Simulation summary

Crystal; Symmetry; Functional; Remark; Hole eff. mass (directional harmonic avg.) [m_0]
Pb2ZrTiO6; P4/mmm; DFT-r2SCAN; doubtful; 0.483